| Compound | Functional | Remark | Result |
|---|---|---|---|
| MgCN2 (01-12) covered by Ag (111) | r²SCAN+rVV10 | this method failed a lab check: work of separation | work of separation W_sep 0.580 J/m² |
| P63/mmc Zr(0001) on Pnma LaFeO3(110) | r²SCAN+rVV10 | this method failed a lab check: work of separation | work of separation W_sep 3.10 J/m² |
| Im-3m K(110) on F-43m GaP(110) | r²SCAN+rVV10 | this method failed a lab check: work of separation | work of separation W_sep 0.77 J/m² |
| AlAs (110) covered by Ag2BaS2 (10-11) | r²SCAN+rVV10 | - | work of separation W_sep 0.54 J/m²; minimum distance across the interface d_min 2.27 Å; interface dipole barrier -1.25 eV |
| AlN (10-10) covered by NaBr (100) | r²SCAN+rVV10 | - | work of separation W_sep 0.716 J/m²; minimum distance across the interface d_min 2.36 Å; interface dipole barrier -1.01 eV |
| 2L-RuOCl2 | r²SCAN+rVV10 | - | ideal work of separation 0.27 J/m²; interfacial shear stiffness 32.9 GPa/nm; vertical distance between the layers' facing surface atoms 2.432 Å |
| SrS (100) covered by TlCl (100) | r²SCAN+rVV10 | - | work of separation W_sep 0.26 J/m²; minimum distance across the interface d_min 3.04 Å; interface dipole barrier 0.06 eV |
| BaCu2O2 (001) covered by BaWO4 (001) | r²SCAN+rVV10 | - | work of separation W_sep 0.922 J/m²; minimum distance across the interface d_min 1.90 Å; interface dipole barrier 0.435 eV |